DFT results

According to LDA (VWN), a (0001) film of Pt2Cu (about 13 Å thick, with Au for the outermost Pt) has a density of electronic states g(E) within roughly 0.2 eV on either side of the Fermi level of 0.572 states/eV per atom.
At the r²SCAN level, HfBe13 (Fm-3c) shows a N(EF) with SOC of 0.18 per eV per atom and a cohesive energy per atom with spin-orbit coupling (SOC) of 4.14 eV/atom.